Computed values

When Mn2SeTe [#59] (under biaxial strain of +3% in the (001) plane, other dimensions fixed) is calculated with r2SCAN (remark: not the ground state), the density of states within about 0.2 eV of the Fermi level is 0.091 states/eV per atom, the spin polarisation near the Fermi level is 92.61 %, the largest spin moment on one atom is 4.533 μB, the energy relative to the unstrained cell is 16.79 meV/atom and the mean in-plane stress, positive in tension is 3.835 GPa. When Ba2MnZn2As2O2 [#139] ((001) biaxial strain, ε = -0.5%) is calculated with r²SCAN+rVV10, the density of states within about 0.2 eV of the Fermi level is 0.055 states/eV per atom, the spin polarisation near the Fermi level is 40.03 %, the largest spin moment on one atom is 4.149 μB, the energy relative to the unstrained cell is 0.515 meV/atom and the mean in-plane stress, positive in tension is -0.874 GPa. We ran r2SCAN on Fe2Pd3Pt2Ni [#38] (-3% uniaxial strain parallel to [010]) and found that its density of states within about 0.2 eV of the Fermi level is 0.800 states/eV per atom, its spin polarisation near the Fermi level is -51.74 %, its largest spin moment on one atom is 3.220 μB and its uniaxial stress, positive in tension is -9.053 GPa. When TiCo5 [#8] ((010) biaxial strain, ε = +1.5%) is calculated with r2SCAN (remark: doubtful), the density of states within about 0.2 eV of the Fermi level is 0.950 states/eV per atom, the spin polarisation near the Fermi level is -41.82 % and the largest spin moment on one atom is 1.692 μB. When InGaPSb [#47] (fixed InGaAsSb cell) is calculated with PBEsol, the density of states within about 0.2 eV of the Fermi level is 0.501 states/eV per atom and the mean Fermi velocity is 6.947 10⁵ m/s. When Zr2PdNi3In2 [#115] is calculated with WC, the density of states within about 0.2 eV of the Fermi level is 0.755 states/eV per atom. We ran BEEF-vdW on TaNbPd4 [#65] (under biaxial strain of +2% in the (001) plane, other dimensions fixed) and found that its density of states within about 0.2 eV of the Fermi level is 0.722 states/eV per atom. When ZnCu4In [#216] is calculated with r²SCAN-L, the density of states within about 0.2 eV of the Fermi level is 0.415 states/eV per atom. We ran HSEsol on VWN [#157] and found that its density of states within about 0.2 eV of the Fermi level is 0.487 states/eV per atom. We ran SCAN on W2RuCo3 [R-3m] and found that its density of states within about 0.2 eV of the Fermi level is 0.832 states/eV per atom, its spin polarisation near the Fermi level is -17.39 % and its largest spin moment on one atom is 1.638 μB. We ran r2SCAN on a (001)-oriented TiAl2 surface [#141] (18.1-Å-thick slab) and found that its density of states within about 0.2 eV of the Fermi level is 0.408 states/eV per atom. We ran r2SCAN on the (100) surface of SrMg2SnSi [I4mm] (9.2 Å film) and found that its density of states within about 0.2 eV of the Fermi level is 0.381 states/eV per atom.